DFT results

| Compound | Space group | Case | Method | Remark | Surface ionization energy [eV] |
|---|---|---|---|---|---|
| Sr$_6$Y$_2$Al$_4$O$_{15}$ (strontium yttrium aluminum oxide) | No. 5 | (100) surface plane, outermost layer O, subsurface SrYO and Al, from the bulk band edges | DFT-r2SCAN | - | 4.73 |
| (001)-oriented Cu$_{10}$Hg$_3$S$_{20}$Sn$_5$Zn$_2$ surface | No. 5 | outermost layer Hg, subsurface S, Cu, S, Sn and S, from the bulk band edges | DFT-r2SCAN | - | 5.65 |
| (101)-oriented AsBSi$_2$ surface | No. 122 | outermost layer a half-occupied layer of Si, subsurface As, from the bulk band edges | DFT-HSE06 | - | 5.11 |
| LiFeAlH$_6$ (lithium iron aluminum hydride) | No. 149 | (11$\bar{2}$0) surface plane, ISPIN = 1 | DFT-r2SCAN | - | 5.38 |
| Li$_4$NpO$_5$ (lithium neptunium oxide) | No. 87 | (001) surface plane, outermost layer Li$_4$NpO$_5$, subsurface Li$_4$NpO$_5$, from the bulk band edges | DFT-r2SCAN | - | 4.45 |
| La2O2(CN2) | P-3m1 | (10-10) surface, ending in half a plane of CN2 over LaO, from the bulk band edges | DFT-r2SCAN | - | 5.71 |
| calcite (CCaO$_3$) | - | (10$\bar{1}$4) surface plane, outermost layer O, subsurface CaCO, from the bulk band edges | DFT-HSE06 | - | 7.48 |
| (101)-oriented CaH$_2$S$_2$ surface | No. 58 | - | DFT-r2SCAN | - | 6.16 |
| (10$\bar{1}$0)-oriented stillwellite-type BO$_5$PPb surface | - | outermost layer O, subsurface O and PbP, from the bulk band edges | DFT-HSE06 | - | 9.07 |
| Nd$_3$BeCrS$_7$ (neodymium beryllium chromium sulfide) | No. 173 | (10$\bar{1}$0) surface plane, outermost layer Nd, subsurface S, S and BeS, from the bulk band edges | DFT-HSE06 | 4f levels left out | 3.00 |
| Cu2HgSiSeS3 | Cm | (110) surface, ending in half a plane of Hg over S, from the bulk band edges | DFT-HSE06 | - | 5.62 |
| GaSb3O6 | Cmc21 | (010) surface | DFT-r2SCAN | - | 6.35 |